r2SCAN meta-GGA predicts that monoclinic Ca$_2$O$_8$Pd$_3$ (C2/m) (at 300 K) has a wavenumber below which vibrational modes carry 50% of the heat current of 72 cm^-1 and a wavenumber below which vibrational modes carry 90% of the heat current of 183 cm^-1.

BEEF-vdW predicts that PdNi2AgSn2 (Cmmm) has a N(E) within ~0.4 eV of E$_F$ of 0.526 states/eV per atom.

r2SCAN with HSE06 band edges gives a nitrogen dopant on a selenium site (N$_{\mathrm{Se}}$) in monoclinic Cu$_2$HgSSe$_3$Si (Cm) (site 4b at 0.13 0.22 0.75, in the growth that favours it most) a formation energy ΔE$_f$ with the Fermi level at the center of the bandgap of 2.99 eV.

HSE06 hybrid DFT gives a fluorine vacancy (V$_{\mathrm{F}}$) in monoclinic yttrium fluoroselenide (P2$_1$/m) (site 2e at 0.91 0.25 0.69) an ε(+/0) − E$_v$ of 2.98 eV and an E$_c$ − ε(+/0) of 0.07 eV.

r2SCAN+U+rVV10 predicts that TlGe2VBr8 (P-3) has a d$_{NN}$(Ge–Br) of 2.40 Å, a d$_{NN}$(V–Br) of 2.54 Å and a d$_{NN}$(Tl–Br) of 3.45 Å.

r2SCAN meta-GGA gives Tl4HgPu3O12 (Im-3m) an E above hull of 120 meV per atom, a cohesive energy per atom of 4.51 eV atom⁻¹, a density ρ of 10.14 g/cm³ and a formation energy with SOC of -1.911 eV atom⁻¹.

r2SCAN meta-GGA gives recoil-free γ-ray resonance absorption by ruthenium-99 in cubic AlGeRu$_2$ (Fm-3m) an isomer shift (IS) at the Ru site relative to Ru metal of -0.54 mm/s and a quadrupole coupling eQV_zz at the Ru site of 0.00 mm/s.

r2SCAN+rVV10 gives monoclinic InTe$_5$Y$_6$ (C2/m) a colour parameter L* of 66, an a* value of -3, a CIELAB b* of 12 and a C* (CIELAB color) of 13.

r2SCAN meta-GGA predicts that monoclinic As$_4$Rh$_4$Zr$_3$ (Pm) has an avg. Bader vol. (Zr) of 13.8 Å³, an avg. Bader vol. (Rh) of 18.4 Å³ and an avg. Bader vol. (As) of 19.5 Å³.

r2SCAN+rVV10 gives orthorhombic FeAl$_6$(001) grown on cubic BaSnO$_3$(110) (remark: this method failed a lab check: work of separation) an interface separation energy of 2.79 J m-2.

r2SCAN+rVV10 gives SiO$_2$(001) (I-42d) (distorted by relaxation) grown on cubic TaN(100) (remark: this method missed its lab check) a cross-plane DC dielectric constant of the film of 4.14.

MACE-MPA-0 (machine-learned potential) gives cubic MnO$_6$ReSr$_2$ (Fm-3m) (at 8 GPa) an average volume per atom of 12.7 A^3/atom.

r2SCAN meta-GGA predicts that MnFe3 (I4/mmm) has a mean Bader effective charge Q$_B$ of Mn of 0.26 e and a mean Bader effective charge Q$_B$ of Fe of -0.09 e.

DFT (PBEsol) gives tetragonal Al$_4$Ni$_3$Rh (P4/mmm) a lowest ω$_{opt}$(Γ) (< 0 if imaginary) of 129.6 cm^-1.

r2SCAN-L gives orthorhombic Ag$_2$AlBaSn (Imm2) (remark: doubtful: it includes the strain energy of another functional's geometry) a formation energy of -0.32 eV atom⁻¹.

HSE06 hybrid DFT gives orthorhombic Ni$_5$Ru (Amm2) (+3.6% biaxial strain in the (010) plane, other dimensions held) (remark: doubtful: the cells may be in different spin or electronic states, so their differences needn't come from the stated change) a N(E) within ~0.2 eV of E$_F$ of 0.415 states/eV per atom, a spin polarisation near the Fermi level of -40.14 % and a max. atomic spin moment m$_s$ of 1.651 μB.

SevenNet-0 (machine-learned potential) predicts that cubic trimanganese silicide (Pm-3m) (remark: without LO-TO splitting) has a highest-frequency Γ mode without LO–TO splitting of 264 cm^-1.

r2SCAN meta-GGA gives the (100) surface plane of monoclinic CoNi$_2$Sc$_8$ (C2/m) (terminated by half a layer of Co over Sc) a surface energy of 1.44 J m-2.

r2SCAN+rVV10 gives Tl2BaTe2 (R-3m) an average volume per atom of 38.2 A^3/atom.

r2SCAN meta-GGA gives orthorhombic As$_2$CV$_4$ (Pbam) a volume dependence of the magnetic moment, ∂ln m/∂ln V of 8.63 and a B of 149 GPa.

r2SCAN+rVV10 gives tetragonal CuGaS$_2$(103) grown on tetragonal CuBSe$_2$(103) (remark: not checked against measurements) a VBM of CuGaS$_2$ relative to CuBSe$_2$ of -0.36 eV and a CBM of CuGaS$_2$ relative to CuBSe$_2$ of -0.73 eV.

r2SCAN+U predicts that ErFe3(BO3)4 (R32) has a density-of-states mass of conduction electrons of 20 m_0, an effective conduction band density of states (300 K) of 2.3e+21 per cm³, an energy offset of the next same-spin conduction band of 0.00 eV, a hole effective mass of 3.7 m_0, a density-of-states mass m$_d$* for holes of 3.9 m_0 and a hole effective density of states (Nv) at room temperature of 1.9e+20 per cm³.

r2SCAN+SOC predicts that LiBC2O4F2 (Cmcm) has a spin-orbit-induced spin splitting in the valence band of 0.00 meV, a valence-band spin-splitting strength α$_v$ of 0.00 eV Å, a CB spin splitting of 0.00 meV and a spin-splitting strength α in the conduction band of 0.00 eV Å.

r2SCAN meta-GGA gives monoclinic Li$_3$MnO$_6$Pt (C2) a local magnetic moment on Mn of 2.48 μB and a local magnetic moment on Pt of -0.27 μB.

r2SCAN meta-GGA predicts that RhSi3P3 (P21) (remark: signs depend on the cell's orientation) has a d22 coefficient for second-harmonic generation of 49.2 pm/V, a d14 coefficient for second-harmonic generation of 23.8 pm/V, a d23 coefficient for second-harmonic generation of -5.71 pm/V and a d16 coefficient for second-harmonic generation of -4.74 pm/V.

r2SCAN meta-GGA predicts that hexagonal AuSnY (P6$_3$mc) has a bulk modulus K of 86 GPa.

r2SCAN meta-GGA predicts that hexagonal La$_3$N$_2$Zn (P6$_3$/mmc) (wavelength: 633, thickness: 10) has a b* (yellowness/blueness) of -5, a CIELAB chroma of 5, a flat-surface absorptance averaged over the solar spectrum of 58 %, a visible light transmission (VLT) at 10 nm film thickness of 54 %, a photon-energy span of the hyperbolic band of 0.00 eV and a reflectance contrast between polarisations at 633 nm of 1 points.

HSE06 hybrid DFT gives rhombohedral AlGe$_3$NaO$_8$ (R-3m) a magnetic moment per atom of 0.00 μB per atom.

GW (G0W0@r2SCAN) gives monoclinic O$_4$SeTe (Cc) a calculated smallest valence-to-conduction band separation at the same k-point of 4.93 eV, a quasiparticle residue at the top of the valence band of 0.77, a CBM quasiparticle weight Z of 0.81, a calculated band gap with SOC of 4.69 eV and a calculated E$_g$^dir (with SOC) of 4.81 eV.

r2SCAN meta-GGA predicts that beta-KSiH3 (Pnma) has a centroid of the K-projected phonon DOS of 101 cm^-1, a centroid of the Si-projected phonon DOS of 209 cm^-1 and a centroid of the H-projected phonon DOS of 1081 cm^-1.

r2SCAN+U predicts that Cu2FeAsO6 (P1) has a calculated bandgap energy of 1.53 eV.

r2SCAN+rVV10 gives tetragonal Br$_4$I$_2$Rb$_2$Sn (I4/m) a ratio of bulk modulus to shear modulus of 2.51, a longitudinal wave velocity of 2.26 km s⁻¹, a shear wave velocity of 1.15 km s⁻¹, an average sound velocity of 1.29 km s⁻¹, a Debye temp. of 116 K and a minimum lattice thermal conductivity of 0.23 W m-1 K-1.